r2SCAN+rVV10 predicts that KNaTe in Pnma has a K-projected ⟨ω_ph⟩ of 102 cm-1, a Na-projected ⟨ω_ph⟩ of 152 cm-1 and a Te-projected ⟨ω_ph⟩ of 75 cm-1. r2SCAN+rVV10 predicts that GaSe2 in P-1 has a Ga-projected ⟨ω_ph⟩ of 172 cm-1 and a Se-projected ⟨ω_ph⟩ of 144 cm-1. r²SCAN predicts that La2SiO5 in C2/c has a La-projected ⟨ω_ph⟩ of 136 cm-1, a Si-projected ⟨ω_ph⟩ of 583 cm-1 and an O-projected ⟨ω_ph⟩ of 422 cm-1. r2SCAN+rVV10 gives BaLa2S4 in Pnma a Ba-projected ⟨ω_ph⟩ of 89 cm-1, a La-projected ⟨ω_ph⟩ of 112 cm-1 and a S-projected ⟨ω_ph⟩ of 204 cm-1. r2SCAN+rVV10 predicts that Cu2CdGeTe3S in Cm has a Cu-projected ⟨ω_ph⟩ of 122 cm-1, a Cd-projected ⟨ω_ph⟩ of 95 cm-1, a Ge-projected ⟨ω_ph⟩ of 180 cm-1, a Te-projected ⟨ω_ph⟩ of 116 cm-1 and a S-projected ⟨ω_ph⟩ of 257 cm-1. r²SCAN predicts that AuSr2N in Cmcm has an average phonon frequency of 154 cm-1, a Debye temperature from the mean lattice vibrational frequency of 295 K, a largest phonon band gap of 51 cm-1, a ZPE of 28.6 meV per atom and a specific heat at constant volume at 298 K of 0.242 J g⁻¹ K⁻¹. r²SCAN predicts that WRb2O4 in C2/m has a Rb-projected ⟨ω_ph⟩ of 82 cm-1, a W-projected ⟨ω_ph⟩ of 187 cm-1 and an O-projected ⟨ω_ph⟩ of 422 cm-1. r²SCAN predicts that W2O3(PO4)2 in Pnma has a W-projected ⟨ω_ph⟩ of 197 cm-1, a P-projected ⟨ω_ph⟩ of 651 cm-1 and an O-projected ⟨ω_ph⟩ of 516 cm-1. r²SCAN predicts that BaGe4O9 in P321 has a Ba-projected ⟨ω_ph⟩ of 89 cm-1, a Ge-projected ⟨ω_ph⟩ of 294 cm-1 and an O-projected ⟨ω_ph⟩ of 490 cm-1. r2SCAN+U gives MnO2 in Fd-3m a Mn-projected ⟨ω_ph⟩ of 341 cm-1 and an O-projected ⟨ω_ph⟩ of 498 cm-1. r2SCAN+rVV10 predicts that Ba2CuAsO in P21/m has a Ba-projected ⟨ω_ph⟩ of 91 cm-1, a Cu-projected ⟨ω_ph⟩ of 140 cm-1, an As-projected ⟨ω_ph⟩ of 138 cm-1 and an O-projected ⟨ω_ph⟩ of 264 cm-1. r²SCAN gives VCr2S4 in Cm a Cr-projected ⟨ω_ph⟩ of 215 cm-1, a V-projected ⟨ω_ph⟩ of 211 cm-1 and a S-projected ⟨ω_ph⟩ of 275 cm-1.